Simulation summary

Ga2HfTiZr8 (space group I4/mmm)
functional: HISS
cell volume: 517.3 Å³
number of atoms in the cell: 24

BeCdSSe (space group P3m1)
functional: MACE-MPA-0 (machine-learned potential)
cell volume: 85.87 Å³
number of formula units Z: 1
volume per atom: 21.47 Å³

OSbYZn (space group R-3m)
functional: PBEsol
cell volume (hexagonal axes): 461.3 Å³
number of atoms in the cell: 24

BiLi2O4Sb (space group Pmma)
functional: r2SCAN
cell volume (Z = 2): 210.7 Å³
volume per atom: 13.17 Å³

Hf7N11ScTi (space group Cm)
functional: PBEsol
cell volume (40 atoms): 460.0 Å³

Al4GaInP2Sb4 (space group Cm)
functional: r²SCAN+D3(BJ)
cell volume: 638.8 Å³
number of formula units Z: 2

AlHLiP (space group P3m1)
functional: r²SCAN+rVV10
cell volume (4 atoms): 62.92 Å³

P2ScTi (space group P4/mmm)
functional: LDA
cell volume: 64.14 Å³
number of formula units Z: 1

GeSn (space group F-43m)
functional: PBE
cell volume: 244.1 Å³
number of formula units Z: 4

Li3Cu3Ag (space group P-6m2)
functional: r2SCAN
cell volume: 96.53 Å³
number of formula units Z: 1

bcc ruthenium
functional: PET-OMat-S (machine-learned potential)
cell volume (2 atoms): 28.59 Å³

CdHg3Te5Zn (space group R3m)
functional: optB88-vdW
cell volume (hexagonal axes, 30 atoms): 1055 Å³
volume per atom: 35.18 Å³

Y2NbVO8 (space group I-4)
functional: PBEsol
cell volume: 286.6 Å³
number of atoms in the cell: 24
volume per atom: 11.94 Å³

AlCu4 (space group R-3m)
functional: SevenNet-0 (machine-learned potential)
cell volume (hexagonal axes): 185.8 Å³
number of formula units Z: 3

Pd2IrTe6 (space group C2/m)
functional: r²SCAN+rVV10
cell volume: 481.7 Å³
number of formula units Z: 2

Pb7S3Se4 (space group R3m)
functional: PBEsol0
cell volume (hexagonal axes, Z = 3): 1142 Å³

Al3In3NP5 (space group P3m1)
functional: r²SCAN+D4
cell volume: 253.4 Å³
number of atoms in the cell: 12
volume per atom: 21.12 Å³

CuMg4Y (space group Cmmm)
functional: r2SCAN
cell volume (48 atoms): 1057 Å³

NiAs-type molybdenum mononitride
functional: PBE
cell volume: 40.11 Å³
number of atoms in the cell: 4

trigonal cesium nonachlorodibismuthate (space group P-3m1)
functional: MS-PBEl
cell volume (Z = 1): 543.8 Å³

Na4PmS8Tb3 (space group R-3m)
functional: r2SCAN
cell volume (hexagonal axes): 1111 Å³
number of atoms in the cell: 48

PtRh5 (space group P-62m)
functional: r2SCAN
cell volume (Z = 1): 84.20 Å³

In2TiO3 (space group Pnma)
functional: r2SCAN
cell volume: 427.2 Å³
number of atoms in the cell: 24

yttrium niobate (space group P2/c)
functional: SevenNet-0 (machine-learned potential)
cell volume: 152.2 Å³
number of formula units Z: 2
volume per atom: 12.69 Å³

CdHgSe7Zn5 (space group R3m)
functional: PBEsol
cell volume (hexagonal axes, Z = 3): 1008 Å³

Ag8BAs7Se16 (space group P-1)
functional: r²SCANh
cell volume: 744.6 Å³
number of atoms in the cell: 32

copper(I) telluride (space group P4/nmm)
functional: HSE06+D3(BJ)
cell volume: 98.27 Å³
number of atoms in the cell: 6

ClLu3O4 (space group R-3m)
functional: PBE
cell volume (hexagonal axes): 370.1 Å³
number of atoms in the cell: 24

Ag2BaSrZn2 (space group P-3m1)
functional: MS-B86bl
cell volume: 168.1 Å³
number of formula units Z: 1

AlGdN3Sc (space group Imm2)
functional: LDA
cell volume (Z = 2): 137.0 Å³

SiO2 (space group C2221)
functional: Vashishta (force field)
cell volume: 345.0 Å³
number of formula units Z: 8
volume per atom: 14.37 Å³

Y3ScBiTe3 (space group Amm2)
functional: PET-MAD-S 1.6 (machine-learned potential)
cell volume: 462.4 Å³
number of atoms in the cell: 16